{"compound": "delta-TiN", "method": "r2SCAN-L", "net magnetization [μ_B/atom]": 0.0}
{"compound": "YVSbO6", "space_group": "Cc", "method": "HSE", "maximum absolute local magnetic moment on V (atomic-sphere integration) [Bohr magnetons]": 0.80}
{"compound": "BaFe2S3", "space_group": "Pm", "method": "r2SCAN and PBEsol+U", "energy-harvesting figure of merit FOM_max [GPa]": 0}
{"compound": "Zr2TaZn6", "space_group": "P6/mmm", "method": "r²SCAN", "calculated band gap E_g [eV]": 0.0}
{"compound": "BaAlV2O8", "space_group": "P-3m1", "method": "HSE", "maximum absolute local magnetic moment on O (atomic-sphere integration) [Bohr magnetons]": 0.17}
{"compound": "Na3Ba3Bi2As", "space_group": "P-62m", "method": "r2SCAN+rVV10", "occupation n_4s per As atom": 1.8, "occupied As 4s band center relative to the valence band maximum [eV]": -9.35, "occupation n_4p per As atom": 4.8, "occupied As 4p band center relative to the valence band maximum [eV]": -1.30}
{"compound": "MgTaPd14", "space_group": "P4/mmm", "method": "r²SCAN", "interband ε_2 averaged over 800–2500 nm": 48}
{"compound": "AgZrSe2", "space_group": "P-3m1", "method": "PET-MAD-S 1.6 (machine-learned potential)", "min. optical phonon freq. at Γ (imag. as negative) [1/cm]": 61.17}
{"compound": "SbAsF8", "space_group": "P21/m", "method": "r2SCAN+rVV10", "electric field gradient (EFG) V_zz at antimony nuclei [×10²¹ V/m²]": 7.34, "electric field gradient asymmetry η at the antimony nucleus": 0.52, "unsigned quadrupole coupling constant (QCC) of Sb [MHz]": 96.4, "highest Sb NQR frequency [MHz]": 27.6, "electric field gradient (EFG) V_zz at arsenic nuclei [×10²¹ V/m²]": -31.0, "electric field gradient asymmetry η at the arsenic nucleus": 0.90}
{"compound": "CuIrS2", "space_group": "R-3m", "method": "PET-OMat-S (machine-learned potential)", "ΔE_f [eV atom⁻¹]": -0.3}
{"compound": "Hg3ZnS4", "space_group": "P-43m", "method": "r2SCAN+rVV10", "distance between the nearest zinc and sulfur atoms [angstrom]": 2.34, "distance between the nearest mercury and sulfur atoms [angstrom]": 2.55}
{"compound": "1T-NiTe2", "space_group": "P-3m1", "method": "PBEsol + spin-orbit coupling", "TCR at room temperature [% per K]": 0.35, "volume resistivity at 77 K [μΩ·cm]": 3.6, "ρ_wire (8 nm, 300 K, best of three axes) [μΩ·cm]": 34, "current-weighted electron mean free path at room temperature [nm]": 7.7, "Drude lifetime τ_D at room temperature [fs]": 10, "electronic thermal conductivity from the Wiedemann–Franz law at room temperature [W/mK]": 39}